* gallium(II) sulfide (GaS) (space group No. 12): rev-vdW-DF2 sliding barrier ΔE_slide 1.47 meV/Å², interlayer slip barrier (harder-to-shear interface if there are two) 1.47 meV/Å²
* Nb2CSe2 (space group No. 186): r2SCAN+rVV10 sliding barrier ΔE_slide 2.44 meV/Å², interlayer slip barrier (harder-to-shear interface if there are two) 2.44 meV/Å²
* SbAsTeSe2 (space group R3m): r2SCAN+D4 sliding barrier ΔE_slide 2.01 meV/Å², interlayer slip barrier (harder-to-shear interface if there are two) 2.01 meV/Å²